{"compound": "tetragonal Ta2AuMg", "space_group": "P4/mmm, No. 123", "method": "HSEsol", "lowest optical phonon at the zone centre (negative if imaginary) [cm⁻¹]": 93.40}
{"compound": "triclinic NiNp3O10", "space_group": "P-1, No. 2", "method": "r2SCAN meta-GGA", "electron mass (at 2° from c) [m_e]": 5.8, "electron mass (at 7° from [1−10]) [m_e]": 17}
{"compound": "tetragonal BaCaRhIn2", "space_group": "P4/mmm, No. 123", "method": "r2SCAN meta-GGA", "colour CIELAB (L*)": 74, "colour CIELAB (a*)": 0.00, "colour CIELAB (b*)": 2, "colour CIELAB (C*)": 2}
{"compound": "monoclinic Pb3MoO6", "space_group": "C2/m, No. 12", "system": "biaxially strained by -3% in the (001) plane, cell otherwise fixed", "method": "r2SCAN meta-GGA", "mean electron effective mass [electron masses]": 0.65}
{"compound": "Ga2CrMoO6", "space_group": "C2/c", "method": "r2SCAN+U", "highest phonon frequency [cm-1]": 769, "highest longitudinal phonon frequency at gamma [cm-1]": 767, "mean phonon frequency [cm-1]": 396, "Debye temperature of the mean phonon frequency [K]": 759, "widest phonon gap [cm-1]": 16, "zero point energy [meV/atom]": 73.6}
{"compound": "triclinic Li2Ba2Pb7(P4O13)2(P2O7)2", "space_group": "P-1, No. 2", "method": "r2SCAN shifted to the HSE06 gap", "onset of direct absorption at 1 per μm [eV]": 5.56, "calculated onset above band gap [eV]": 0.11, "onset of direct absorption at 10 per μm [eV]": 6.19, "direct absorption at 589 nm [per μm]": 0.00, "efficiency of an ideal solar cell 0.5 μm thick by direct absorption [%]": 0.0}
{"compound": "AgInW2O8", "space_group": "P2/c", "system": "interstitial H", "method": "r2SCAN with HSE06 band edges", "emission width at 300 K (hole capture at charge 0) [eV]": 0.58}
{"compound": "orthorhombic YScNi2Al", "space_group": "Imm2, No. 44", "method": "r2SCAN meta-GGA", "interband ε2 (0.5 eV)": 67, "interband ε2 (0.75 eV)": 45, "interband ε2 (1 eV)": 30, "interband ε2 (1.25 eV)": 25, "interband ε2 (1.5 eV)": 20, "interband ε2 (2 eV)": 16}